First-principles data

r2SCAN run on Li4Ta3NbO12 (R3) finished: average linear coefficient of thermal expansion (CTE) at 200 K = 9.1 ppm/°C, average linear coefficient of thermal expansion (CTE) at 300 K = 11.6 ppm/°C, average linear coefficient of thermal expansion (CTE) at 400 K = 12.7 ppm/°C, average linear coefficient of thermal expansion (CTE) at 500 K = 13.3 ppm/°C, average linear coefficient of thermal expansion (CTE) at 700 K = 13.9 ppm/°C, average linear coefficient of thermal expansion (CTE) at 1000 K = 14.2 ppm/°C
PBEsol run on K2NaLaF6 (I4/m, no. 87), (001)-plane biaxial strain: +0.75% finished: cell volume per atom = 17.9 Å³ per atom